Simulation summary

B3LYP-D3(BJ) gives HF with O=C(O)C(Cl)(Cl)Cl at 250 °C and 3000 Pa (remark: the pressure is the additive's, beside 1,000 Pa of HF) an ETS with helper on nitride of -0.45 eV and a TS energy of the additive-assisted pathway on oxide of 0.22 eV.
B3LYP-D3(BJ) gives HF with added CF₃CO₂H (10000 Pa, 250 °C) (remark: the pressure is the additive's, beside 1,000 Pa of HF) an ETS with helper on nitride of -0.45 eV and a TS energy of the additive-assisted pathway on oxide of 0.26 eV.